With r²SCAN+rVV10, we obtain for a Co$_{2}$FeSi(110)/scandium(III) selenide (001) junction (remark: this method failed a lab check: work of separation) a work of separation of 1.55 J/m2.
With r²SCAN+rVV10, we obtain for Cmcm InBr(010) on P4mm BaTiO3(100), fit 2 a work of separation of 0.553 J/m2, a minimum interfacial distance of 2.63 angstrom and a potential step due to the interface dipole of -0.238 eV.
With r²SCAN+rVV10, we obtain for ruthenium aluminide (110) on an yttrium orthosilicate (001) (X2 oxyorthosilicate structure) substrate (remark: this method failed its lab check) a work of separation of 1.11 J/m2, a min(W$_{sep}$, 2γ_metal) of 1.11 J/m2 and a contact angle θ of 126 degrees.
Calculations on P-3m1 CaCd2Sb2(0001) on Imma SiB3(110) with r²SCAN+rVV10 yield a work of separation of 1.46 J/m2, a minimum interfacial distance of 2.24 angstrom and a potential step due to the interface dipole of -0.59 eV.